Simulation summary

InSbS4 (0 1 1) surface (P2/m, #10), top layer a half layer of Sb, then 2 S, from the bulk band edges by r²SCAN+rVV10 -> surface electron affinity (EA) 5.27 eV
CoP2O6 (1 0 0) surface (C2/c, #15), top layer O (out of PO), then a half layer of Co, O, P (out of PO) and O, from the bulk band edges by r²SCAN+U -> surface electron affinity (EA) 4.48 eV
SrSnSiS4 (P21/m), (011) surface, ending in SnS2 over SrS, from the bulk band edges by r2SCAN meta-GGA -> surface electron affinity (EA) 3.44 eV
Hf3TiS8, sheet, -3% biaxial strain in its plane by r2SCAN meta-GGA -> electron affinity (EA) 5.61 eV
Ag2Al2Te3S (C2), (001) surface, ending in Te over Al, from the bulk band edges by HSE06 hybrid DFT -> surface electron affinity (EA) 3.76 eV
titanium ruthenium nickel antimonide Ti2RuNiSb2 (I-42d, #122), (1 1 0)-oriented surface, slab thickness = 4.2 Å by DFT (PBEsol) -> surface electron affinity (EA) 4.07 eV
gold indium oxide AuInO2 (R-3m, #166), (01-15)-oriented surface, top layer a half layer of Au, then O, from the bulk band edges by HSE06 hybrid DFT -> surface electron affinity (EA) 4.34 eV
cadmium beryllium oxide CdBeO2 (I-42d, #122), (1 0 1)-oriented surface, top layer a half layer of O, then Cd, from the bulk band edges by HSE06 hybrid DFT -> surface electron affinity (EA) 3.28 eV
K4Ru2OCl10 (0 0 1) surface (I4/mmm, #139), top layer a half layer of K, then Cl, from the bulk band edges by HSE06 hybrid DFT -> surface electron affinity (EA) 4.54 eV
calcium palladium oxide Ca4PdO6 (R-3c, #167), (11-20)-oriented surface, top layer Ca2O2, then Ca, from the bulk band edges by HSE06 hybrid DFT -> surface electron affinity (EA) 1.66 eV
gadolinium tantalum oxide GdTa3O9 (C2/m, #12), (2 0 1)-oriented surface, top layer Gd, then 2 O, from the bulk band edges by HSE06 hybrid DFT -> surface electron affinity (EA) 3.12 eV
cadmium oxide CdO, thin (101)-oriented layer, approximately 10 Å thick by DFT (PBEsol) -> electron affinity (EA) 4.92 eV
CaTa2O6 (C2/m), (001) surface, ending in half a plane of Ca over O, from the bulk band edges by r2SCAN meta-GGA -> surface electron affinity (EA) 0.68 eV
PbCdBr2I2 (C2/m, #12), isolated sheet, thickness 1 layer by PBEsol+D3(BJ) -> surface electron affinity (EA) 3.49 eV
thallium copper sulfide TlCuS (P4/nmm, #129), isolated sheet, 2L by rVV10 -> surface electron affinity (EA) 2.83 eV
calcium iodide CaI2 (R-3m, #166), isolated sheet, 2L by PBEsol+D3(BJ) -> surface electron affinity (EA) 2.89 eV
calcium gallium niobium oxide Ca2GaNbO6 (C2/m, #12), (1 1 1)-oriented surface, top layer a half layer of O, then a half layer of O and O, from the bulk band edges by HSE06 hybrid DFT -> surface electron affinity (EA) 2.87 eV
Ca3STe2 (P63/mmc), (10-10) surface, 7.3 Å film by PBEsol+D3(BJ) (remark: doubtful: the cells may differ in a second way, such as a distortion that only some of them made, so their differences needn't come from the stated change) -> surface electron affinity (EA) 3.34 eV
iridium phosphide IrP2 (P21/c, #14), (0 1 0)-oriented surface, slab thickness = 11.6 Å by r2SCAN meta-GGA -> surface electron affinity (EA) 5.08 eV
zinc beryllium selenide ZnBeSe2 (Pna21, #33), (1 1 0)-oriented surface, top layer BeSe, then BeSe, from the bulk band edges by HSE06 hybrid DFT -> surface electron affinity (EA) 2.77 eV
Zn4P6N12S (1 0 0) surface (I-43m, #217), top layer a half layer of P, then 2 Zn, from the bulk band edges by HSE06 hybrid DFT -> surface electron affinity (EA) 1.44 eV
rubidium scandium chromium oxide RbScCr2O8 (P-3m1, #164), (10-12)-oriented surface, top layer O, then O and CrO2, from the bulk band edges by r2SCAN meta-GGA -> surface electron affinity (EA) 5.29 eV
Ruddlesden-Popper Sr2TiO4 (0 0 1) surface, slab thickness = 12.5 Å by DFT (PBEsol) -> surface electron affinity (EA) 2.09 eV
ordered Mg0.125Zn0.875O (10-10) surface (P3m1, #156), top layer Zn2O2, then Zn2O2 and MgZnO2, from the bulk band edges by r2SCAN meta-GGA -> surface electron affinity (EA) 4.69 eV
magnesium tantalum oxide Mg3Ta6O11 (P-3m1, #164), (0001)-oriented surface, top layer a half layer of Mg, then Mg and 3 O, from the bulk band edges by HSE06 hybrid DFT -> surface electron affinity (EA) 2.08 eV
barium oxide BaO (P63/mmc, #194), (0001)-oriented surface, top layer BaO, then BaO, from the bulk band edges by r²SCAN+rVV10 -> surface electron affinity (EA) 0.71 eV [experiment: BaO (Fm-3m): surface electron affinity 1.3 eV]
yttrium magnesium copper phosphide YMgCuP2 (P3m1, #156), (10-12)-oriented surface, top layer P, then Mg, from the bulk band edges by HSE06 hybrid DFT -> surface electron affinity (EA) 3.21 eV
copper vanadium oxide CuV2O6 (P-1, #2), (1 0 1)-oriented surface, top layer O, then 2 O, from the bulk band edges by r2SCAN meta-GGA -> surface electron affinity (EA) 6.12 eV
pyrochlore Lu2Ru2O7 (1 1 0) surface, top layer a half layer of O, then a half layer of LuRu, a half layer of O and LuRuO3, from the bulk band edges by r2SCAN meta-GGA -> surface electron affinity (EA) 4.45 eV
beta-AgCuPO4 (0 1 0) surface, top layer AgCuO2, then O, from the bulk band edges by HSE06 hybrid DFT -> surface electron affinity (EA) 4.63 eV
copper iodide CuI, isolated sheet by DFT (PBEsol) -> electron affinity (EA) 2.57 eV
SrEr2O4 (Pnma), (100) surface, ending in half a plane of Sr over O, from the bulk band edges by HSE06 hybrid DFT (remark: 4f levels left out) -> surface electron affinity (EA) -0.97 eV